DFT results

## orthorhombic Bi1 Se3 Y4 in Cmmm, No. 65
r2SCAN+rVV10 results
Vzz(Bi): -2.30 ×10²¹ V/m²
EFG asymmetry parameter η at the Bi site: 0.83
unsigned quadrupole coupling constant (QCC) of Bi: 23.5 MHz
highest nuclear quadrupole resonance frequency of bismuth: 3.68 MHz

## orthorhombic Bi2 Mg6 Rh1 in Immm, No. 71
r2SCAN+rVV10 results
Vzz(Rh): -9.30 ×10²¹ V/m²
EFG asymmetry parameter η at the Rh site: 0.53
Vzz(Bi): 22.8 ×10²¹ V/m²
EFG asymmetry parameter η at the Bi site: 0.84
unsigned quadrupole coupling constant (QCC) of Bi: 233 MHz
highest nuclear quadrupole resonance frequency of bismuth: 36.5 MHz

## orthorhombic Co5 Ga1 Ni2 in Amm2, No. 38
r2SCAN results
Vzz(Ga): 0.91 ×10²¹ V/m²
EFG asymmetry parameter η at the Ga site: 0.04
unsigned quadrupole coupling constant (QCC) of Ga: 3.77 MHz
highest nuclear quadrupole resonance frequency of gallium: 1.88 MHz

## orthorhombic B6 Nb2 Ti2 V1 in Cmmm, No. 65
r2SCAN results
Vzz(Ti): -0.98 ×10²¹ V/m²
EFG asymmetry parameter η at the Ti site: 0.78
unsigned quadrupole coupling constant (QCC) of Ti: 5.87 MHz
highest nuclear quadrupole resonance frequency of titanium: 1.18 MHz
Vzz(Nb): -3.83 ×10²¹ V/m²
EFG asymmetry parameter η at the Nb site: 0.02

## hexagonal C2 Hf4 Se1 Te1 in P-6m2, No. 187
r2SCAN results
Vzz(C): 0.15 ×10²¹ V/m²
EFG asymmetry parameter η at the C site: 0.00
Vzz(Te): 15.5 ×10²¹ V/m²
EFG asymmetry parameter η at the Te site: 0.00
Vzz(Se): 7.80 ×10²¹ V/m²
EFG asymmetry parameter η at the Se site: 0.00

## Cr4Ga2CN in P-3m1
r2SCAN results
Vzz(N): 0.52 ×10²¹ V/m²
EFG asymmetry parameter η at the N site: 0.07
unsigned quadrupole coupling constant (QCC) of N: 0.259 MHz
highest nuclear quadrupole resonance frequency of nitrogen: 0.199 MHz

## LaRh2In5 in Immm
r2SCAN results
Vzz(La): 14.4 ×10²¹ V/m²
EFG asymmetry parameter η at the La site: 0.21
unsigned quadrupole coupling constant (QCC) of La: 71.5 MHz
highest nuclear quadrupole resonance frequency of lanthanum: 15.3 MHz
Vzz(Rh): -1.94 ×10²¹ V/m²
EFG asymmetry parameter η at the Rh site: 0.21

## Nb12Pd3In in Pmmm
r2SCAN results
Vzz(In): 0.74 ×10²¹ V/m²
EFG asymmetry parameter η at the In site: 0.78
unsigned quadrupole coupling constant (QCC) of In: 13.8 MHz
highest nuclear quadrupole resonance frequency of indium: 2.18 MHz

## tetragonal Nb6 Ru1 Zn1 in I4/mmm, No. 139
r2SCAN results
Vzz(Ru): -4.01 ×10²¹ V/m²
EFG asymmetry parameter η at the Ru site: 0.00
unsigned quadrupole coupling constant (QCC) of Ru: 44.6 MHz
highest nuclear quadrupole resonance frequency of ruthenium: 13.4 MHz
Vzz(Zn): -4.05 ×10²¹ V/m²
EFG asymmetry parameter η at the Zn site: 0.00

## orthorhombic Co1 Ni1 Pt1 in Imm2, No. 44
r2SCAN results
Vzz(Co): -3.25 ×10²¹ V/m²
EFG asymmetry parameter η at the Co site: 0.06
unsigned quadrupole coupling constant (QCC) of Co: 33.0 MHz
highest nuclear quadrupole resonance frequency of cobalt: 7.08 MHz
Vzz(Ni): 2.18 ×10²¹ V/m²

## trigonal Ag1 F6 Pu1 in P-31c, No. 163
r2SCAN+U results
Vzz(Ag): -3.00 ×10²¹ V/m²
EFG asymmetry parameter η at the Ag site: 0.00
Vzz(F): 9.09 ×10²¹ V/m²
EFG asymmetry parameter η at the F site: 0.12

## tetragonal Nb1 Pd1 Pt1 Ta1 in P4mm, No. 99
r2SCAN results
Vzz(Ta): 5.09 ×10²¹ V/m²
EFG asymmetry parameter η at the Ta site: 0.00
unsigned quadrupole coupling constant (QCC) of Ta: 390 MHz
highest nuclear quadrupole resonance frequency of tantalum: 83.5 MHz
Vzz(Nb): 1.37 ×10²¹ V/m²
EFG asymmetry parameter η at the Nb site: 0.00

## orthorhombic Ga1 La4 Sn3 in Pmm2, No. 25
r2SCAN results
Vzz(Ga): -6.18 ×10²¹ V/m²
EFG asymmetry parameter η at the Ga site: 0.79
unsigned quadrupole coupling constant (QCC) of Ga: 25.5 MHz
highest nuclear quadrupole resonance frequency of gallium: 14.0 MHz

## tetragonal Sn4 Zn1 in I4/mmm, No. 139
r2SCAN results
Vzz(Zn): 0.40 ×10²¹ V/m²
EFG asymmetry parameter η at the Zn site: 0.10
unsigned quadrupole coupling constant (QCC) of Zn: 1.19 MHz
highest nuclear quadrupole resonance frequency of zinc: 0.356 MHz
Vzz(Sn): 1.03 ×10²¹ V/m²
EFG asymmetry parameter η at the Sn site: 0.58

## cubic Eu1 K1 O6 Ra1 W1 in F-43m, No. 216
r2SCAN results
Vzz(K): -0.026 ×10²¹ V/m²
EFG asymmetry parameter η at the K site: 0.00
unsigned quadrupole coupling constant (QCC) of K: 0.039 MHz
highest nuclear quadrupole resonance frequency of potassium: 0.019 MHz
Vzz(Ra): -0.59 ×10²¹ V/m²
EFG asymmetry parameter η at the Ra site: 0.00

## orthorhombic Ga1 Pt2 Rh1 Sn2 Y3 in Amm2, No. 38
r2SCAN results
Vzz(Sn): -5.00 ×10²¹ V/m²
EFG asymmetry parameter η at the Sn site: 0.05

## monoclinic Na3 Sc1 Te6 Y2 in C2/m, No. 12
r2SCAN+rVV10 results
Vzz(Y): -0.103 ×10²¹ V/m²
EFG asymmetry parameter η at the Y site: 0.67
Vzz(Sc): -0.44 ×10²¹ V/m²
EFG asymmetry parameter η at the Sc site: 0.16
unsigned quadrupole coupling constant (QCC) of Sc: 2.33 MHz
highest nuclear quadrupole resonance frequency of scandium: 0.499 MHz

## Na2Au3Si2 in C2/m
r2SCAN results
Vzz(Na): -0.29 ×10²¹ V/m²
EFG asymmetry parameter η at the Na site: 0.50
unsigned quadrupole coupling constant (QCC) of Na: 0.740 MHz
highest nuclear quadrupole resonance frequency of sodium: 0.385 MHz
Vzz(Si): 1.00 ×10²¹ V/m²
EFG asymmetry parameter η at the Si site: 0.23

## tetragonal Ni9 W1 Zn2 in P4/mmm, No. 123
r2SCAN results
Vzz(W): 1.77 ×10²¹ V/m²
EFG asymmetry parameter η at the W site: 0.00
Vzz(Zn): 0.36 ×10²¹ V/m²
EFG asymmetry parameter η at the Zn site: 0.00
unsigned quadrupole coupling constant (QCC) of Zn: 1.07 MHz
highest nuclear quadrupole resonance frequency of zinc: 0.320 MHz

## Bi2ScRhO6 in P21/c
r2SCAN results
Vzz(Bi): -12.5 ×10²¹ V/m²
EFG asymmetry parameter η at the Bi site: 0.58
unsigned quadrupole coupling constant (QCC) of Bi: 127 MHz
highest nuclear quadrupole resonance frequency of bismuth: 20.6 MHz
Vzz(Sc): 0.97 ×10²¹ V/m²
EFG asymmetry parameter η at the Sc site: 0.93

## rhombohedral Al7 Ni2 Sr3 in R-3m, No. 166
r2SCAN results
Vzz(Ni): 0.64 ×10²¹ V/m²
EFG asymmetry parameter η at the Ni site: 0.00
unsigned quadrupole coupling constant (QCC) of Ni: 2.49 MHz
highest nuclear quadrupole resonance frequency of nickel: 1.25 MHz

## BaRu4Sb12 in Im-3
r2SCAN results
Vzz(Ba): 0.00 ×10²¹ V/m²
Vzz(Ru): 4.67 ×10²¹ V/m²
EFG asymmetry parameter η at the Ru site: 0.00
unsigned quadrupole coupling constant (QCC) of Ru: 52.0 MHz
highest nuclear quadrupole resonance frequency of ruthenium: 15.6 MHz
Vzz(Sb): -18.1 ×10²¹ V/m²

## trigonal As1 S2 Sc3 in P-3m1, No. 164
r2SCAN results
Vzz(As): 0.69 ×10²¹ V/m²
EFG asymmetry parameter η at the As site: 0.00
unsigned quadrupole coupling constant (QCC) of As: 5.22 MHz
highest nuclear quadrupole resonance frequency of arsenic: 2.61 MHz
Vzz(S): -0.67 ×10²¹ V/m²
EFG asymmetry parameter η at the S site: 0.00

## orthorhombic Al10 Ca1 Fe2 in Cmcm, No. 63
r2SCAN results
Vzz(Ca): -0.15 ×10²¹ V/m²
EFG asymmetry parameter η at the Ca site: 0.99
unsigned quadrupole coupling constant (QCC) of Ca: 0.148 MHz
highest nuclear quadrupole resonance frequency of calcium: 0.028 MHz
Vzz(Fe): -1.99 ×10²¹ V/m²
EFG asymmetry parameter η at the Fe site: 0.91

## Mn5Ru6Si in Immm
r2SCAN results
Vzz(Si): -0.02 ×10²¹ V/m²

## La2MnIr3Si4 in P-4m2
r2SCAN results
Vzz(La): 5.85 ×10²¹ V/m²
EFG asymmetry parameter η at the La site: 0.10
unsigned quadrupole coupling constant (QCC) of La: 29.1 MHz
highest nuclear quadrupole resonance frequency of lanthanum: 6.23 MHz

## rhombohedral Ba3 La1 S6 Sc1 in R-3c, No. 167
r2SCAN+rVV10 results
Vzz(S): -0.99 ×10²¹ V/m²
EFG asymmetry parameter η at the S site: 0.67
unsigned quadrupole coupling constant (QCC) of S: 1.65 MHz
highest nuclear quadrupole resonance frequency of sulfur: 0.887 MHz

## tetragonal As1 O1 Sb1 Sr4 in I4mm, No. 107
r2SCAN+rVV10 results
Vzz(Sb): -3.40 ×10²¹ V/m²
EFG asymmetry parameter η at the Sb site: 0.00
unsigned quadrupole coupling constant (QCC) of Sb: 44.6 MHz
highest nuclear quadrupole resonance frequency of antimony: 13.4 MHz
Vzz(As): -3.35 ×10²¹ V/m²
EFG asymmetry parameter η at the As site: 0.00

## Ti4C2As in Cmcm
r2SCAN results
Vzz(C): -0.63 ×10²¹ V/m²
EFG asymmetry parameter η at the C site: 0.41
Vzz(As): -5.78 ×10²¹ V/m²
EFG asymmetry parameter η at the As site: 0.63
unsigned quadrupole coupling constant (QCC) of As: 43.5 MHz
highest nuclear quadrupole resonance frequency of arsenic: 23.1 MHz

## tetragonal Cu1 Ni1 Pd2 in P4/mmm, No. 123
r2SCAN results
Vzz(Ni): 3.76 ×10²¹ V/m²
EFG asymmetry parameter η at the Ni site: 0.00
unsigned quadrupole coupling constant (QCC) of Ni: 14.7 MHz
highest nuclear quadrupole resonance frequency of nickel: 7.36 MHz
Vzz(Pd): -2.12 ×10²¹ V/m²
EFG asymmetry parameter η at the Pd site: 0.27

## monoclinic F6 I1 Sb1 Se6 in P2/c, No. 13
r2SCAN+rVV10 results
Vzz(Sb): 1.40 ×10²¹ V/m²
EFG asymmetry parameter η at the Sb site: 0.93
unsigned quadrupole coupling constant (QCC) of Sb: 18.4 MHz
highest nuclear quadrupole resonance frequency of antimony: 4.91 MHz
Vzz(I): 141 ×10²¹ V/m²
EFG asymmetry parameter η at the I site: 0.04

## orthorhombic Cu1 Ga1 La1 Zn2 in Imm2, No. 44
r2SCAN results
Vzz(La): 7.00 ×10²¹ V/m²
EFG asymmetry parameter η at the La site: 0.18
unsigned quadrupole coupling constant (QCC) of La: 34.9 MHz
highest nuclear quadrupole resonance frequency of lanthanum: 7.44 MHz
Vzz(Cu): 1.38 ×10²¹ V/m²
EFG asymmetry parameter η at the Cu site: 0.35